Calculations on NiCo2Pd in P4mm, no. 99 with PBEsol+DMFT yield a Sommerfeld parameter γ of 84.72 mJ/(mol K²).
Calculations on La2P3 in R-3m, no. 166 with r²SCAN yield an E_above_hull of 143 meV/atom, a cohesive energy (E_coh) of 4.95 eV atom⁻¹, a N(E_F) of 0.24 per eV per atom, an unrenormalised electronic heat capacity coefficient of 2.85 mJ/(mol K²) and a crystallographic density D_x of 5.23 g/cm3.
Calculations on Ag12Au3In in P4/mmm, no. 123 with r²SCAN yield an E_above_hull of 14 meV/atom, a cohesive energy (E_coh) of 3.00 eV atom⁻¹, a N(E_F) of 0.26 per eV per atom, an unrenormalised electronic heat capacity coefficient of 9.6 mJ/(mol K²), a crystallographic density D_x of 11.82 g/cm3 and a DFT+SOC formation energy of -0.054 eV atom⁻¹.
With r2SCAN+rVV10, we obtain for RbAuTe in Pmma, no. 51 a vibrational entropy at 50 K of 40.8 J/(mol K), a vibrational entropy at 100 K of 81.3 J/(mol K), a vibrational entropy at 200 K of 129.3 J/(mol K), a vibrational entropy at 298 K of 158.4 J/(mol K), a vibrational entropy at 600 K of 210.3 J/(mol K) and a vibrational entropy at 1000 K of 248.4 J/(mol K).